First-principles data

Calculations on Co3PdAs2 [P4mm] (double counting: fixed, bands: r2scan, kelvin: 600) with r2SCAN+DMFT at 600 K with a fixed double counting, paramagnetic yield a band gap of the paramagnetic state from DMFT of 0.0 eV, a largest screened local moment along one axis from paramagnetic DMFT of 0.73 μB and a largest DMFT instantaneous local moment m$_{inst}$ along the spin quantisation axis of 1.55 μB.
Calculations on HoMgNi$_{2}$As$_{2}$ [P6$_{3}$/mmc] with r2SCAN+DMFT at 600 K with a fixed double counting, paramagnetic (remark: 4f levels left out; 4f moments left out) yield a band gap of the paramagnetic state from DMFT of 0.0 eV, a DMFT quasiparticle mass enhancement m*/m$_{b}$ of 1.20, a linear specific-heat coefficient γ (DMFT, per f.u.) of 7.2 mJ/(mol K²), a largest DMFT instantaneous local moment m$_{inst}$ along the spin quantisation axis of 0.93 μB and a largest screened local moment along one axis from paramagnetic DMFT of 0.10 μB.
With PBEsol+DMFT at 600 K with a fixed double counting, paramagnetic, we obtain for Zr6PtSb2 [P-62m] a band gap of the paramagnetic state from DMFT of 0.0 eV, a DMFT quasiparticle mass enhancement m*/m$_{b}$ of 1.00, a linear specific-heat coefficient γ (DMFT, per f.u.) of 15.5 mJ/(mol K²), an equal-time local moment from DMFT of 1.039 μB and a local magnetic moment at long times in dynamical mean-field theory of 0.00 μB.
Calculations on La12Fe6Sn [Im-3] (double counting: fixed, bands: pbesol, kelvin: 600) with PBEsol+DMFT at 600 K with a fixed double counting, paramagnetic yield a band gap of the paramagnetic state from DMFT of 0.0 eV, a DMFT quasiparticle mass enhancement m*/m$_{b}$ of 1.75, a linear specific-heat coefficient γ (DMFT, per f.u.) of 152.6 mJ/(mol K²), a largest screened local moment along one axis from paramagnetic DMFT of 0.90 μB and a largest DMFT instantaneous local moment m$_{inst}$ along the spin quantisation axis of 1.97 μB.